First-principles data

With HSE06, we obtain for YScNi2Sb2 (Pm) a calculated least direct gap of 0.38 eV, a calculated band gap with spin-orbit coupling of 0.34 eV and a calculated least direct gap with spin-orbit coupling of 0.34 eV.